| crystal | symmetry | case | functional | remark | result |
|---|---|---|---|---|---|
| CsKCuCl4 | P21/m | - | r2SCAN+rVV10 | - | density-of-states mass of conduction electrons 20 mₑ; Nc at 300 K 2.2e+21 per cm³; E(next same-spin CB) − E(lowest CB) 0.00 eV; mh 2.7 mₑ; valence band DOS mass 5.0 mₑ; hole effective density of states (Nv) at 300 K 2.8e+20 per cm³ |
| Sc2Mg2Zr | I4/mmm | - | r2SCAN | - | first-neighbor distance r(Mg–Mg) 3.10 angstrom; dNN(Sc–Zr) 3.19 angstrom |
| In4SeS4 | C2/m, No. 12 | - | r2SCAN | - | mean distance between the indium site and the 6 closest atoms 2.748 angstrom |
| ordered In0.25Ga0.75Sb | P-43m, No. 215 | - | r2SCAN+rVV10 | - | mass per unit volume 6.08 g/cm^3; formation energy ΔEcp relative to the most competing phases 198 meV per atom; cohesive energy (E_coh) 2.87 eV atom⁻¹; total DOS at the Fermi energy 0.23 per eV per atom |
| Pb4SSe2Te | Imma, No. 74 | Imma-type order, 46% pairs of dissimilar atoms | HSE06 | - | formation enthalpy -0.54 eV atom⁻¹ |
| iridium disulphide | Pnma, No. 62 | electron transport | r2SCAN + SOC | The undoped crystal's own electrons and holes change the coefficient by 10 μV/K or more up to 10¹⁹ per cm³ at 600 K and up to 10²⁰ at 900 K, and the second set's often at heavier doping and lower temperature too. Those values, of which some even have their sign reversed, hang on the gap, and on giving electrons and holes the same relaxation time. r2SCAN usually makes a gap too narrow. HSE06 gives these bands a gap of 1.11 eV | thermopower at 600 K for a doping level of 1e+18 cm⁻³ -199 μV/K; thermopower at 600 K for a doping level of 1e+19 cm⁻³ -490 μV/K; thermopower at 600 K for a doping level of 1e+20 cm⁻³ -313 μV/K; thermopower at 600 K for a doping level of 1e+21 cm⁻³ -151 μV/K |
| amorphous Ge34Sb12Te54 | - | - | r2SCAN+rVV10 | a learned potential made the glass; this method failed its lab check; its conductivities tend to be low | Allen–Feldman thermal conductivity κAF at T = 100 K 0.152 W/mK; Allen–Feldman thermal conductivity κAF at T = 150 K 0.158 W/mK; Allen–Feldman thermal conductivity κAF at T = 200 K 0.161 W/mK; Allen–Feldman thermal conductivity κAF at T = 250 K 0.162 W/mK; Allen–Feldman thermal conductivity κAF at T = 400 K 0.163 W/mK; Allen–Feldman thermal conductivity κAF at T = 500 K 0.163 W/mK |
| Nb14Ba4O23 | Cmmm, No. 65 | - | r2SCAN | has imaginary modes | largest imaginary phonon frequency -73 1/cm |
| CHCuN7 | P212121 | - | r2SCAN+rVV10 | - | Vzz at the H nucleus 2.89 ×10²¹ V/m²; H quadrupolar asymmetry parameter ηQ 0.08; abs(CQ) for H 0.200 MHz; H NQR frequency ν_NQR (highest line) 0.154 MHz |
| Ni2PbTl3F9 | P-3m1, No. 164 | - | r2SCAN+U | - | lead 6p occupation number per atom 0.7; occupied Pb 6p band centre relative to the VBM -3.90 eV; nickel 3d occupation number per atom 8.1; occupied Ni 3d band centre relative to the VBM -2.00 eV; fluorine 2p occupation number per atom 5.7; occupied F 2p band centre relative to the VBM -2.92 eV |
| ordered Si0.5Ge0.25Sn0.25 | Ama2, No. 40 | - | r2SCAN-L | - | computed bandgap 0.00 eV |
| HgB2C8N8 | P-3m1, No. 164 | (0001) plane strained biaxially by -3% | r2SCAN+D3(BJ) | without LO-TO splitting | highest-frequency Γ mode without LO–TO splitting 2348 1/cm |
| FeNb4P | P4/mcc, No. 124 | - | r2SCAN | - | net magnetization 0.21 μB per atom |
| Pd5Fe2V | Pbam, No. 55 | - | r2SCAN | - | net magnetization 0.63 μB per atom |
| PtHgCl6 | C2/c, No. 15 | - | r2SCAN+rVV10 | - | dNN(Pt–Cl) 2.31 angstrom; dNN(Hg–Cl) 2.70 angstrom |
| dipotassium tetrachloroplatinate | P4/mmm, No. 123 | electron transport | r2SCAN + SOC | - | maximum power factor divided by relaxation time at 300 K 7.6 ×10¹⁰ W/(m K² s); maximum power factor divided by relaxation time at 600 K 20 ×10¹⁰ W/(m K² s); maximum power factor divided by relaxation time at 900 K 30 ×10¹⁰ W/(m K² s) |